Computed values

rev-vdW-DF2 gives monoclinic CsBi₄Te₆ (C2/m) a unit-cell volume of 3274 Å³ and a number of formula units Z of 8. HSE06 predicts that NaAlNH (P63mc) has a unit-cell volume (8 atoms) of 90.30 Å³ and a volume per atom of 11.29 Å³. PBEsol+U gives cubic MgZnIr₄O₈ (F-43m) a unit-cell volume (56 atoms) of 637.2 Å³. r2SCAN predicts that Sr2Zn3(PO4)2(TeO3)2 (P21/c) has a unit-cell volume (Z = 2) of 627.4 Å³. rigid-ion Morse (force field) gives Ca2MgZn3O6 (R3) a unit-cell volume (hexagonal axes) of 491.9 Å³ and a number of formula units Z of 3. PBEsol predicts that cubic NaBaNbBiO₆ (F-43m) has a unit-cell volume of 582.7 Å³ and a number of formula units Z of 4. r2SCAN+rVV10 predicts that tetragonal CsLiCdTe₂ (I-4m2) has a unit-cell volume (Z = 2) of 333.4 Å³. PBEsol gives C14 ZrOs₂ a unit-cell volume of 197.8 Å³ and a number of atoms in the cell of 12. rSCAN gives tetragonal Hf₂WIn (P4/mmm) a unit-cell volume (4 atoms) of 79.33 Å³. PBE+D3(BJ) gives SiPI (Ima2) a unit-cell volume of 346.4 Å³ and a number of formula units Z of 4. rigid-ion Morse (force field) predicts that orthorhombic ZrTiO₄ (Cmmm) has a unit-cell volume (12 atoms) of 139.4 Å³. r2SCAN predicts that W2NiPt3 (C2/m) has a unit-cell volume of 175.4 Å³ and a number of atoms in the cell of 12. r2SCAN gives hexagonal Zr₅B₄ (P-6m2) a unit-cell volume (Z = 2) of 263.9 Å³ and a volume per atom of 14.66 Å³. r2SCAN gives orthorhombic Ti₂C (Pbcn) a unit-cell volume of 156.3 Å³ and a number of formula units Z of 4. PBEsol predicts that chalcopyrite CuAlSe₂ (I-42d) has a unit-cell volume of 342.6 Å³ and a number of atoms in the cell of 16. optB86b-vdW gives tetradymite-type Sb₂Te₂Se (R-3m) a unit-cell volume (hexagonal axes) of 461.7 Å³, a number of formula units Z of 3 and a volume per atom of 30.78 Å³. PBEsol predicts that orthorhombic Sr₃GeO (Imma) has a unit-cell volume of 504.0 Å³, a number of atoms in the cell of 20 and a volume per atom of 25.20 Å³. r2SCAN gives orthorhombic CdAsP (I2₁2₁2₁) a unit-cell volume of 286.3 Å³ and a number of atoms in the cell of 12. r2SCANh gives cubic NaTaO₃ (Fd-3m) a unit-cell volume of 1118 Å³, a number of formula units Z of 16 and a volume per atom of 13.98 Å³. r2SCAN+rVV10 predicts that Ag3TaBr2Cl6 (C2/m) has a unit-cell volume (24 atoms) of 610.3 Å³. r2SCAN gives rhombohedral Ti₃Sn₂ (R-3m) a unit-cell volume (hexagonal axes) of 635.4 Å³ and a number of atoms in the cell of 30. PET-OMAD-S (machine-learned potential) gives HgCdSTe (R3m) a unit-cell volume (hexagonal axes, 12 atoms) of 355.3 Å³. LDA gives cubic TiGe (F-43m) a unit-cell volume of 184.1 Å³ and a number of formula units Z of 4. PBE gives hexagonal NaScAg₂P₂ (P-62m) a unit-cell volume (18 atoms) of 332.0 Å³.